* Ir2 Si3 Te1 (P21): HSEsol unit cell volume 199.2 Å³, number of atoms in the cell 12
* Ag1 Bi1 Ni3 Sb2 (Cm): MACE-MPA-0 (machine-learned potential) unit cell volume 262.2 Å³, number of atoms in the cell 14
* Sr3CaSiGeO8 (C2): DFT-r2SCAN unit cell volume 421.2 Å³, number of atoms in the cell 28, volume per atom 15.04 Å³
* low-temperature germanium disulfide (Fdd2): r²SCAN+D3 unit cell volume 1825 Å³, number of formula units Z 24
* germanium telluride (GeTe) (F-43m): DFT-PBE unit cell volume 306.5 Å³, number of atoms in the cell 8, volume per atom 38.31 Å³
* Co5 Ge2 Zn3 (Cmcm): DFT-PBE unit cell volume 526.8 Å³, number of formula units Z 4, volume per atom 13.17 Å³
* Bi2 F3 O4 Ta1 (Cm): r²SCAN+D4 unit cell volume (Z = 2) 257.0 Å³, volume per atom 12.85 Å³
* Cl6 Mo1 Ni1 (R-3): r²SCAN+U+rVV10 unit cell volume (hexagonal axes, Z = 3) 506.2 Å³
* NaLi2AsO4 (Pmn21): DFT-r2SCAN unit cell volume (16 atoms) 182.1 Å³, volume per atom 11.38 Å³
* Al6 Mn1 Sn2 (P-62m): DFT-HSE06 (remark: doubtful) unit cell volume 170.5 Å³, number of formula units Z 1
* Ga1 Ni1 Sc3 (C2/m): DFT-r2SCAN unit cell volume 387.6 Å³, number of formula units Z 4, volume per atom 19.38 Å³
* Ca1 Mg1 Mo2 O8 (P422): DFT-r2SCAN unit cell volume (Z = 1) 141.0 Å³
* Co2 Ni1 Ru2 (P2/m): DFT-HSE06 (remark: doubtful) unit cell volume (Z = 2) 127.8 Å³
* Cd1 Ga4 P4 S1 (Cm): DFT-HSE06 unit cell volume (Z = 2) 425.6 Å³, volume per atom 21.28 Å³
* Co1 Fe6 Mn6 Ni2 (Cm): MACE-MPA-0 (machine-learned potential) unit cell volume 328.4 Å³, number of formula units Z 2, volume per atom 10.95 Å³
* Hf1 S6 V1 Zr1 (P3m1): rev-vdW-DF2 unit cell volume (9 atoms) 184.3 Å³
* CTe2 (Cmce): r²SCAN+D3(BJ) unit cell volume (Z = 4) 410.1 Å³
* Cd2Mg3S3Se2 (Imm2): PET-MAD-S 1.6+D3(BJ) (machine-learned potential) unit cell volume 492.9 Å³, number of atoms in the cell 20, volume per atom 24.65 Å³
* Sc2Hf2Os2Cu (I4mm): DFT-r2SCAN unit cell volume 252.3 Å³, number of atoms in the cell 14
* Ga1 Hf1 Pt1 (P-6m2): SCAN+rVV10 unit cell volume (3 atoms) 49.26 Å³
* S1 Se3 Ti2 (P3m1): DFT (LDA) unit cell volume 115.2 Å³, number of formula units Z 1, volume per atom 19.20 Å³
* Cs2 S3 Ti1 (Cmcm): DFT-r2SCAN unit cell volume (Z = 4) 756.0 Å³
* Al2 Ge1 Mg1 N4 (I-42m): LAK unit cell volume 178.3 Å³, number of formula units Z 2
* S1 Se1 Zr1 (P-3m1): r²SCAN+rVV10 unit cell volume (Z = 2) 145.3 Å³
* Au3 Bi2 Fr1 K2 (R-3m): DFT-HSE06 unit cell volume (hexagonal axes, 24 atoms) 833.0 Å³
* Al2 Cu1 Ga1 Hf3 Rh2 (Amm2): DFT-r2SCAN unit cell volume (18 atoms) 296.5 Å³
* BeSiB2N4 (I-42m): DFT-r2SCAN unit cell volume (Z = 2) 112.5 Å³
* As1 K1 S2 (Pc): rev-vdW-DF2 unit cell volume (8 atoms) 228.6 Å³, volume per atom 28.57 Å³
* Al3 Ge1 La2 Pt4 (P-4m2): DFT-r2SCAN unit cell volume (10 atoms) 194.7 Å³
* hP12-tungsten diboride (P63/mmc): PET-MAD-S 1.6 (machine-learned potential) unit cell volume (12 atoms) 109.4 Å³, volume per atom 9.119 Å³
* Ce7Ni3 (P63mc): PBE+D3 (remark: it relaxed far from the starting structure) unit cell volume 445.0 Å³, number of formula units Z 2
* Ag1 Ir1 O2 (R-3m): DFT-r2SCAN unit cell volume (hexagonal axes) 159.6 Å³, number of atoms in the cell 12, volume per atom 13.30 Å³